Computed values

Ba2Si3 [#63] was studied in r²SCAN, where its ΔE_hull equals 24 meV/atom, its E_coh equals 4.09 eV per atom, its Fermi-level density of states equals 0.39 per eV per atom, its band value of the electronic specific heat coefficient equals 4.60 mJ/(mol K²) and its density equals 4.33 g/cm³.